Simulation summary

[PBEsol+DMFT] Cu5NiSe8 (space group F-43m): γ = 31.15 mJ/(mol K²)
[PBEsol+DMFT] WIr2Co (space group Ama2): γ = 10.144 mJ/(mol K²)
[PBEsol+DMFT] Mg2CoSn (space group P63/mmc): γ = 7.384 mJ/(mol K²)
[PBEsol+DMFT] 1T-molybdenum disulfide (MoS2), at 2 gigapascals: γ = 2.991 mJ/(mol K²)
[PBEsol+DMFT] L10 CoPt, ε = +2% along [001], all other strain components zero: γ = 49.94 mJ/(mol K²)
[PBEsol+DMFT] Co4Zn (space group I4/m), (110) surface plane, thickness t = 11.8 Å: γ = 118.55 mJ/(mol K²)
[PBEsol+DMFT] Mn2Ti2CSi2 (space group I4/mmm), lattice fixed to that of Mn2Zr2CSi2: γ = 50.204 mJ/(mol K²)
[PBEsol+DMFT] MnRu (space group Pmma): γ = 7.324 mJ/(mol K²)
[PBEsol+DMFT] CrAl (space group Fd-3m), +3% (110) biaxial strain, out-of-plane dimension fixed: γ = 1.292 mJ/(mol K²)
[PBEsol+DMFT] Ti3MnPd4 (space group P4/mmm), -2.4% equibiaxial strain in (001): γ = 14.144 mJ/(mol K²)
[PBEsol+DMFT] NiCo6Ag (space group P4/mmm): γ = 262.72 mJ/(mol K²)
[PBEsol+DMFT] Ir5Co (space group P-62m), (10-10) surface plane, thickness t = 12.1 Å (remark: not the ground state): γ = 26.994 mJ/(mol K²)
[PBEsol+DMFT] Fe6BSi2 (space group P-62m), +3% biaxial strain in the (0001) plane, other dimensions held: γ = 278.55 mJ/(mol K²)
[PBEsol+DMFT] niobium disulfide (NbS2) (space group R-3m): γ = 5.103 mJ/(mol K²); vs measured: NbS2 (phase not stated): Sommerfeld coefficient 10.71 mJ/(mol K²)
[PBEsol+DMFT] CaLaNi2Si4 (space group Amm2), +1% equibiaxial strain in (100): γ = 7.584 mJ/(mol K²)
[PBEsol+DMFT] CaRh2O6 (space group P-31m), lattice fixed to that of SrRh2O6: γ = 56.439 mJ/(mol K²)